Q: What does PET-OMat-S (machine-learned potential) give for tetragonal Zr5TaAu2 (P-4m2)?
A: The unit cell volume is 164.4 Å³ and the number of formula units Z is 1.

Task: estimate the LDA result for tetragonal W2Ir3Zn (P4/mmm).
Answer: unit cell volume 83.98 Å³ and number of atoms in the cell 6

Q: What does rev-vdW-DF2 give for trigonal GeBi2Sb2Se7 (P3m1)?
A: The unit cell volume (12 atoms) is 324.9 Å³.

Q: What does GAM give for TiV3C3 (R3m)?
A: The unit cell volume (hexagonal axes) is 210.9 Å³ and the number of formula units Z is 3.

Q: What does PBEsol give for rhombohedral Hf5ZrO3 (R3)?
A: The unit cell volume (hexagonal axes) is 409.1 Å³ and the number of formula units Z is 3.

Q: What does r²SCAN+U+rVV10 give for trigonal CoRe2O8 (P-3m1)?
A: The unit cell volume is 169.0 Å³, the number of atoms in the cell is 11 and the volume per atom is 15.36 Å³.

Task: estimate the MACE-MPA-0 (machine-learned potential) result for cubic cesium silver bismuth bromide (Fm-3m).
Answer: unit cell volume 1532 Å³, number of formula units Z 4 and volume per atom 38.30 Å³

Q: What does PET-OMAD-S (machine-learned potential) give for cubic Cd3PbS4 (Pm-3m)?
A: The unit cell volume is 169.2 Å³ and the number of atoms in the cell is 8.

Q: What does PET-OMat-S (machine-learned potential) give for monoclinic nickel tungstate (P21/c)?
A: The unit cell volume (Z = 2) is 137.0 Å³ and the volume per atom is 11.42 Å³.

Q: What does HSE06+D3(BJ) give for monoclinic C6H9BF3NO (P21/c)?
A: The unit cell volume (84 atoms) is 768.8 Å³.

Q: What does r²SCAN+D3(BJ) give for B2PAs (P-4m2)?
A: The unit cell volume is 50.02 Å³ and the number of atoms in the cell is 4.

Task: estimate the PBE+U result for monoclinic Cr4Sn2O9F2 (C2/m).
Answer: unit cell volume 415.1 Å³ and number of atoms in the cell 34

Task: estimate the Vashishta (force field) result for 2H-silicon carbide.
Answer: unit cell volume (Z = 2) 40.69 Å³ and volume per atom 10.17 Å³

Q: What does r²SCAN give for CaNbO3 (R3c)?
A: The unit cell volume (hexagonal axes) is 372.3 Å³ and the number of atoms in the cell is 30.

Q: What does PBEsol give for tetragonal AuCd4 (I4/mmm)?
A: The unit cell volume (Z = 2) is 198.9 Å³.

Task: estimate the PET-OMat-S (machine-learned potential) result for monoclinic SnGe2Si (Cm).
Answer: unit cell volume 413.0 Å³ and number of formula units Z 4

Task: estimate the PBE result for orthorhombic ordered Ga0.8Al0.2P (Imm2).
Answer: unit cell volume (20 atoms) 417.1 Å³

Q: What does r²SCAN give for rock-salt indium phosphide?
A: The unit cell volume is 165.8 Å³, the number of atoms in the cell is 8 and the volume per atom is 20.72 Å³.

Task: estimate the r²SCAN result for ErAsTe (Pnma).
Answer: unit cell volume (Z = 4) 296.5 Å³

Q: What does r²SCAN give for hexagonal LaScGa4 (P6/mmm)?
A: The unit cell volume (Z = 1) is 121.7 Å³.

Task: estimate the MS0 result for BaSrSn (P4/nmm).
Answer: unit cell volume (Z = 2) 257.1 Å³ and volume per atom 42.84 Å³

Q: What does r²SCAN give for monoclinic Nb3CrMn8 (Cm)?
A: The unit cell volume (Z = 2) is 349.4 Å³.

Q: What does r²SCAN+rVV10 give for C2H4O (P21/c)?
A: The unit cell volume (28 atoms) is 229.6 Å³ and the volume per atom is 8.200 Å³.

Q: What does PBEsol give for tetragonal Ba2TlVO6 (I4/m)?
A: The unit cell volume (Z = 2) is 275.1 Å³.